Calculated properties

r²SCAN predicts that MgTi4O3 in R-3m has a total magnetic moment of 0.00 μB/formula unit.
HSE06 gives BaZr(BO3)2 (barium zirconium borate) in R-3, #148 a total magnetic moment of 0.00 μB/formula unit.
r²SCAN gives CsRbBi2 in P21 a total magnetic moment of 0.00 μB/formula unit.
vdW-DF3-opt2 gives rutile-type ruthenium(IV) oxide a total magnetic moment of 0.00 μB/formula unit.
r²SCAN predicts that Be3B7N7Te3 in P-1, #2 has a total magnetic moment of 0.00 μB/formula unit.
r2SCAN+rVV10 gives KOsF6 in R-3 a total magnetic moment of 0.00 μB/formula unit.
PBEsol predicts that Ca3EuBi2Sb4 (calcium europium bismuth antimonide) in Cm, #8 (remark: another spin order may be lower) has a total magnetic moment of 6.68 μB/formula unit.
HLE17 gives FeCuAs2O6 in R3, #146 (remark: doubtful; another spin order may be lower) a total magnetic moment of 3.00 μB/formula unit.